Simulation summary

NaCaGaH6 in F-43m | DFT-r2SCAN | volume of the conventional unit cell 360.7 Å³ | number of atoms in the cell 36
NaBeAs in P63/mmc | MS2 | volume of the conventional unit cell (Z = 2) 111.6 Å³ | volume per atom 18.60 Å³
Na2WBr6 in Fm-3m, no. 225 | DFT-PBEsol | volume of the conventional unit cell (36 atoms) 1024 Å³
SrRu2O6 in P-31m, no. 162 | rVV10 | volume of the conventional unit cell (Z = 1) 124.5 Å³ | volume per atom 13.83 Å³
Ag2CoAl in Fm-3m | EAM (force field) | volume of the conventional unit cell 252.6 Å³ | number of atoms in the cell 16
AuIn in Pnma | DFT-r2SCAN | volume of the conventional unit cell (8 atoms) 170.1 Å³
TlGaTe2 in I4/mcm | r2SCANh | volume of the conventional unit cell (Z = 4) 507.2 Å³
PdNiGe2 in Pmn21, no. 31 | MACE-MPA-0 (machine-learned potential) | volume of the conventional unit cell 121.2 Å³ | number of atoms in the cell 8
CsLiBi2O6 in R32, no. 155 | SevenNet-0+D3(BJ) (machine-learned potential) | volume of the conventional unit cell (hexagonal axes) 446.8 Å³ | number of formula units Z 3
InSb in P-6m2 | DFT-HSE06 | volume of the conventional unit cell (2 atoms) 53.98 Å³
fcc titanium | EAM (force field) | volume of the conventional unit cell (4 atoms) 71.71 Å³
Sc4MgRh2 in R-3m | DFT-r2SCAN | volume of the conventional unit cell (hexagonal axes, Z = 3) 419.4 Å³
K2GdP2S7 in C2, no. 5 | r2SCAN+rVV10 | volume of the conventional unit cell 1243 Å³ | number of formula units Z 4
Sc2InN3 in P-3m1, no. 164 | DFT-PBE | volume of the conventional unit cell (Z = 2) 144.3 Å³ | volume per atom 12.03 Å³
HfTe4 in P4/mcc, no. 124 | DFT-r2SCAN | volume of the conventional unit cell 322.8 Å³ | number of formula units Z 2
Mg5Zn7Ge6O24 in P1, no. 1 | DFT-r2SCAN | volume of the conventional unit cell 558.4 Å³ | number of formula units Z 1 | volume per atom 13.30 Å³
TiAu2In in P4/mmm | DFT-PBEsol | volume of the conventional unit cell 71.76 Å³ | number of formula units Z 1
LiGeP2 in I-42d, no. 122 | WC | volume of the conventional unit cell 328.3 Å³ | number of formula units Z 4
Ca2MnAl2Si3O12(OH) in P21/m, no. 11 | r2SCAN+U | volume of the conventional unit cell (44 atoms) 460.2 Å³
PdCuAl2 in Fm-3m | DFT-PBEsol | volume of the conventional unit cell (16 atoms) 216.2 Å³
Mo4GaCP2 in P-3m1, no. 164 | DFT-PBE | volume of the conventional unit cell 113.4 Å³ | number of atoms in the cell 8
Sr8SbAs3 in Amm2, no. 38 | HSEsol | volume of the conventional unit cell 793.0 Å³ | number of formula units Z 2
Sc2S in P63mc, no. 186 | MACE-MPA-0 (machine-learned potential) | volume of the conventional unit cell (6 atoms) 125.1 Å³ | volume per atom 20.84 Å³
GeSi8C in R3m, no. 160 | GFN1-xTB (tight binding) | volume of the conventional unit cell (hexagonal axes, 30 atoms) 598.7 Å³
Al2SiO5 in Cmcm, no. 63 | MACE-MPA-0+D3(BJ) (machine-learned potential) | volume of the conventional unit cell 298.5 Å³ | number of formula units Z 4 | volume per atom 9.329 Å³
Mo2RhNi in Pmmm | TM | volume of the conventional unit cell 54.93 Å³ | number of atoms in the cell 4 | volume per atom 13.73 Å³
ScMg2Pd2 in C2/m, no. 12 | DFT-r2SCAN | volume of the conventional unit cell 175.6 Å³ | number of formula units Z 2
Ag5BiSeS3 in Cmc21, no. 36 | r2SCAN+rVV10 | volume of the conventional unit cell 851.2 Å³ | number of formula units Z 4
YVRh2Sb2 in Pmn21, no. 31 | DFT-r2SCAN | volume of the conventional unit cell 246.4 Å³ | number of atoms in the cell 12 | volume per atom 20.53 Å³
V6Pd2CuAu in Amm2, no. 38 | DFT-r2SCAN | volume of the conventional unit cell (Z = 2) 276.5 Å³ | volume per atom 13.83 Å³
NbVO3(OH) in Cc, no. 9 | r2SCAN+rVV10 | volume of the conventional unit cell 278.6 Å³ | number of atoms in the cell 28
HfTaZr in P3m1, no. 156 | vdW-DF3-opt1 | volume of the conventional unit cell 60.58 Å³ | number of formula units Z 1